Computed values

WReS4 in Cm, #8, nanosheet, 2L by optB88-vdW => energy of cleavage 0.49 J/m^2
CdCl2-type nickel chloride in R-3m, #166 by PBE+U+D3, of the electrons alone, at long wavelengths => refractive index n 1.926, birefringence 0.239
MgCdGa in F-43m, #216 by PBEsol with the coupling to phonons => Sommerfeld coefficient 3.30 mJ/(mol K²)
Rb2HgNiF6 in Fm-3m, #225 by r2SCAN+U => calculated density 5.71 g cm⁻³, signed distance to the hull of all other phases (positive above) -7 meV atom⁻¹
RbTlO in C2/m, #12 by DFT-HSE06 => theoretical band-gap energy 1.94 eV
Mg9Se8I2 in P-3m1, #164 by r2SCAN+rVV10 => signed distance to the hull of all other phases (positive above) 17 meV atom⁻¹, cohesive energy (E_coh) 3.57 eV atom⁻¹
HfNb3Ge4 in Pmmn, on the lattice of HfNb3Si4 by DFT-PBEsol => average nearest-neighbour interatomic distance 2.593 Å, average distance from the Ge site to its 12 nearest neighbors 2.861 Å
K3SbSe3S in Cc, #9 by r2SCAN+rVV10 => calculated density 3.44 g cm⁻³, signed distance to the hull of all other phases (positive above) 2 meV atom⁻¹, cohesive energy (E_coh) 3.13 eV atom⁻¹